First-principles data

Task: estimate the HSE06, on the structure from r2SCAN, of the electrons alone, at long wavelengths result for Rb$_{3}$Lu(PO$_{4}$)$_{2}$ [P$\bar{3}$].
Answer: refractive index from the HSE06 hybrid functional 1.613 and optical birefringence from the HSE06 hybrid functional 0.035

Task: estimate the HSE06, on the structure from r2SCAN+rVV10, of the electrons alone, at long wavelengths result for LiZrPtTl [F$\bar{4}$3m].
Answer: refractive index from the HSE06 hybrid functional 4.124 and optical birefringence from the HSE06 hybrid functional 0.000